First-principles data

[DFT (r2SCAN)] orthorhombic Ti₆NbPd₅ (Immm, orthorhombic): volume = 15.8 Å³ per atom
[DFT (r2SCAN)] monoclinic La₄IrAu (P2₁/m, monoclinic): calculated band gap with spin-orbit coupling = 0.00 eV
[DFT (r2SCAN)] cubic LiTl₂AlF₆ (Fm-3m, cubic): energy above hull = 21 meV/atom, cohesive energy = 4.43 eV/atom, density = 6.85 g/cm³, formation energy with spin-orbit coupling = -2.928 eV/atom
[r2SCAN+rVV10] Al2MoTe4 (P-1): magnetic moment = 0.00 μB per atom
[r2SCAN+SOC] Li3N (P6/mmm), holes: highest power factor over relaxation time (300 K) = 14 ×10¹⁰ W/(m K² s), highest power factor over relaxation time (600 K) = 42 ×10¹⁰ W/(m K² s), highest power factor over relaxation time (900 K) = 69 ×10¹⁰ W/(m K² s)
[DFT (r2SCAN)] GeSi6C (R3m), at 5 GPa: lowest optical phonon at the zone centre (negative if imaginary) = 87.62 cm⁻¹
[r2SCAN with HSE06 band edges] trigonal LaPdSbO₆ (P312, trigonal), substitutional tungsten on the antimony site: transition level above valence band (0/-1) = 3.00 eV, transition level below conduction band (0/-1) = 0.55 eV
[r2SCAN+U shifted to the HSE06 gap] 15R-BaMnO₃ (R-3m, rhombohedral): onset of direct absorption at 1 per μm = 3.72 eV, calculated onset above band gap = 0.17 eV, onset of direct absorption at 10 per μm = 3.79 eV, direct absorption at 589 nm = 0.00 per μm, efficiency of an ideal solar cell 0.5 μm thick by direct absorption = 0.5 %
[DFT (r2SCAN)] trigonal CaAu₆Bi₂ (P3m1, trigonal): volume = 21.4 Å³ per atom
[r2SCAN+U] trigonal BiCoTeO₆ (P-31c, trigonal): mean Bader charge (Bi) = 2.14 e, mean Bader charge (Co) = 1.54 e, mean Bader charge (Te) = 3.40 e, mean Bader charge (O) = -1.18 e
[hybrid DFT (HSE06)] monoclinic UO₂(SeO₃) (P2₁/m, monoclinic), (10-1) surface, 2 O termination above O₂Se, from the bulk band edges: surface electron affinity = 4.99 eV
[DFT (r2SCAN)] Ba3MoO6 (C2/m): distance to the next valence band = 0.19 eV
[DFT (r2SCAN)] orthorhombic Y₃Ir₃Zn (Cmcm, orthorhombic): states at the Fermi level = 0.54 per eV per atom
[DFT (r2SCAN)] hexagonal LaRh₂Al₉ (P6/mmm, hexagonal): resistivity times mean free path along worst axis = 44.0 ×10⁻¹⁶ Ω m²
[r2SCAN with HSE06 band edges] BaAl2Ge2O8 (C2/c), Ga on Ge's site, site 8f at 0.14 0.07 0.89: transition level above valence band (0/-1) = 2.29 eV, transition level below conduction band (0/-1) = 3.64 eV
[PBE0] monoclinic Ga₃In₃P₂Sb₄ (Cm, monoclinic), biaxial ε_∥ = -3%, (001) plane: calculated band gap = 0.84 eV
[RPBE] orthorhombic IrZnIn(101) surface (Pnma, orthorhombic), slab: large: adsorption energy of Cl by RPBE = -0.87 eV, adsorption energy of OH by RPBE = 0.00 eV, adsorption energy of Cl less that of OH by RPBE = -0.874 eV
[DD-RSH-CAM] Zn5SeS4 (I-4m2), Li on Zn's site, site 4e at 0 0 0.4 (remark: further charges may be stable): transition level above valence band (+1/-1) = 0.46 eV, transition level below conduction band (+1/-1) = 3.25 eV
[DFT (r2SCAN)] triclinic ZnV₂Te₂O₁₀ (P-1, triclinic), calculated at 300 K: lattice thermal conductivity (a) = 2.4 W/(m K), lattice thermal conductivity (b) = 3.7 W/(m K), lattice thermal conductivity (c) = 2.6 W/(m K)
[optPBE-vdW] orthorhombic Y₂Au₂In (Cmmm, orthorhombic): lowest optical phonon at the zone centre (negative if imaginary) = 56.42 cm⁻¹
[r2SCAN+U] triclinic CaCrP₂O₇ (P-1, triclinic): nearest neighbours (P–O) = 1.50 Å, nearest neighbours (Cr–O) = 2.02 Å, nearest neighbours (Ca–O) = 2.31 Å
[r2SCAN+U] monoclinic V₃S₄ (C2/m, monoclinic): bulk modulus = 83 GPa
[DD-RSH-CAM] MgIn2GeN4 (I-42m): calculated band gap = 2.06 eV
[r2SCAN+rVV10] LaOCl(001)/WC(10-10) (remark: this method missed its lab check): static permittivity of the film's bulk crystal along the normal = 10.5, electronic permittivity of the film's bulk crystal along the normal = 3.95
[DFT (r2SCAN)] Ba2Au2HgH6 (C2/m): formation energy = -0.36 eV per atom
[r2SCAN+U] cubic K₄PdPu₃O₁₂ (Im-3m, cubic): other spins edge below the valence band top = 0.68 eV, other spins edge above the conduction band bottom = 0.56 eV
[HSE06+SOC] tetragonal CdAs₂ (I4₁22, tetragonal), free holes: highest power factor over relaxation time (300 K) = 12 ×10¹⁰ W/(m K² s), highest power factor over relaxation time (600 K) = 33 ×10¹⁰ W/(m K² s), highest power factor over relaxation time (900 K) = 52 ×10¹⁰ W/(m K² s)
[DD-RSH-CAM] monoclinic TmMoO₄F (C2/m, monoclinic), fluorine vacancy (remark: further charges may be stable; 4f levels left out): transition level above valence band (+1/0) = 5.45 eV, transition level below conduction band (+1/0) = 1.87 eV
[DFT (r2SCAN)] tetragonal Ti₃MoCo₂ (P4/mmm, tetragonal): log moment slope with log volume = 2.38
[r2SCAN+SOC] 3R-MoSe₂, free holes (remark: The undoped crystal's own electrons and holes change the coefficient by 10 μV/K or more up to 10¹⁸ per cm³ at 900 K, and the second set's often at heavier doping and lower temperature too. Those values hang on the gap, and on giving electrons and holes the same relaxation time. r2SCAN usually makes a gap too narrow. HSE06 gives these bands a gap of 1.37 eV): highest power factor over relaxation time (300 K) = 5.5 ×10¹⁰ W/(m K² s), highest power factor over relaxation time (600 K) = 19 ×10¹⁰ W/(m K² s), highest power factor over relaxation time (900 K) = 36 ×10¹⁰ W/(m K² s)
[r2SCAN+SOC] FeAsSe (P21/c), holes (remark: The undoped crystal's own electrons and holes change the coefficient by 10 μV/K or more up to 10¹⁹ per cm³ at 600 K and up to 10²⁰ at 900 K, and the second set's often at heavier doping and lower temperature too. Those values, of which some even have their sign reversed, hang on the gap, and on giving electrons and holes the same relaxation time. r2SCAN usually makes a gap too narrow): highest power factor over relaxation time (300 K) = 15 ×10¹⁰ W/(m K² s), highest power factor over relaxation time (600 K) = 27 ×10¹⁰ W/(m K² s), highest power factor over relaxation time (900 K) = 29 ×10¹⁰ W/(m K² s)
[revTPSS] Ta₄AlC₃ MAX phase: elastic constant C33 = 393 GPa, elastic constant C44 = 187 GPa, elastic constant C66 = 154 GPa